CaCuLaSe3 [P2_1/m] | DFT-HSE06 | unit cell volume (Z = 2): 313.6 Å³
CsCl-type AlPd | LAK | cell volume (Z = 1): 29.44 Å³
Co5Cr [Amm2] | MACE-MPA-0 (machine-learned potential) | conventional cell volume (12 atoms): 129.6 Å³
Ca2GaGeN [P21/m] | r2SCAN+rVV10 | volume of the unit cell: 199.3 Å³ | number of formula units Z: 2
Ti6IrSb [Pm-3] | rMS-RPBEl | unit cell volume: 133.1 Å³ | number of atoms in the cell: 8
AuZr [P4/mmm] | MACE-MPA-0 (machine-learned potential) | volume of the conventional unit cell (Z = 1): 39.66 Å³
GeO6Sn3Zn2 [Cm] | DFT-PBEsol | unit-cell volume (24 atoms): 387.7 Å³
CdCu2S2Se2Sn [C2] | DFT-r2SCAN | cell volume (Z = 2): 365.0 Å³ | volume per atom: 22.81 Å³
HgO [F-43m] | r2SCAN+D3(BJ) | cell volume: 142.5 Å³ | number of atoms in the cell: 8 | volume per atom: 17.81 Å³
rubidium metaphosphate [Pnma] | r2SCAN+rVV10 | volume of the conventional unit cell (20 atoms): 341.6 Å³
IrPd5Zr6 [Immm] | DFT-r2SCAN | volume of the unit cell: 445.0 Å³ | number of atoms in the cell: 24
GeSn3Te4 [P3m1] | r2SCAN+rVV10 | unit cell volume (8 atoms): 275.5 Å³
Na5CuAs2 [R-3m] | DFT-HSE06 | cell volume V (hexagonal axes, Z = 3): 547.1 Å³
TbCo6Al6 [Immm] | DFT-PBE | volume of the unit cell: 353.9 Å³ | number of atoms in the cell: 26
Br6CsIn2Y [R3] | DFT-r2SCAN | conventional cell volume (hexagonal axes): 1237 Å³ | number of formula units Z: 3
LiCH3O3 [Pna21] | r2SCAN+D3(BJ) (remark: doubtful) | unit cell volume: 294.9 Å³ | number of atoms in the cell: 32 | volume per atom: 9.214 Å³